Rb₂Cu₂ZrS₄ (space group C2/m) / a calculation of effective masses (r²SCAN on HSE06's structure, without spin-orbit coupling) / r2SCAN mean effective mass m* of the heavier carrier type: 0.91 m₀
In4GeSiS4 (space group P-3m1) / a calculation of effective masses (r²SCAN on HSE06's structure, without spin-orbit coupling) / r2SCAN mean effective mass m* of the heavier carrier type: 0.54 m₀